Simulation summary

compound & case & method & heat of adsorption [kJ/mol] & migration barrier through the crystal [RT] & log₁₀[K_H/(mmol g⁻¹ bar⁻¹)] \\
\hline
CAN-SiO2 (360 K, 8 bar) & single-gas Cl2 adsorption & PBE-D4 & 45.1 & 0.434 & 2.72 \\